With OFR2, we obtain for Pt a cell volume (4 atoms) of 60.49 Å³.